Compound	Space group	Case	Method	Mean atomic volume [Å³/atom]
Cu2Au4AlSb	R-3m	-	DFT (r2SCAN)	17
LaYO3 (lanthanum yttriate)	R-3	(11-20) plane strained biaxially by +1.5%	DFT (r2SCAN)	16
Li4CuO3	Cc	-	DFT (r2SCAN)	10
Mg8Pt4Pd2ZnIn	P2/m	-	PET-MAD-S 1.6 (machine-learned potential)	16
RuIrCu	P4/nmm	-	DFT (r2SCAN)	13
1T-HfSe2	P-3m1	-	r2SCAN+D3(BJ)	25
Sr2PdPtGe6	Amm2	-	DFT (r2SCAN)	21
Cu2VO3	P21	-	r2SCAN+U	11
HfSi5N8	I-4	(001) plane strained biaxially by +3%	DFT (r2SCAN)	11
PdInBi3	C2/m	-	r2SCAN+rVV10	27
C7H12Li2O11S	P-1	-	r2SCAN+rVV10	9
Sc4Te3Se	Cmmm	-	DFT (r2SCAN)	24
AlB3N3P	Amm2	-	vdW-DF3-opt2	9
TiRuTeO7	P21/c	-	DFT (r2SCAN)	11
Ba3PuSb2O9	P-3m1	-	DFT (r2SCAN)	16
TiGeSi2O8	Immm	-	MACE-MPA-0 (machine-learned potential)	9
Ga2TeSe	P3m1	-	HSE06+D3	28
La2Ni2Zn	C2/m	-	DFT (r2SCAN)	20
CaYAg2Ge2	P-3m1	-	PET-OMat-S (machine-learned potential)	22
Li2CoO3	C2/m	-	r2SCAN+U	8
CsNa2SbSe4	I-42m	-	DFT-LDA	31
Mg2AuCu	Fm-3m	-	r2SCAN+SOC	16
SrPb3Ge2Se8	C2	-	DFT (PBEsol)	27
VSe2 (vanadium(IV) selenide)	R3m	at 1 gigapascals	r2SCAN+D3(BJ)	20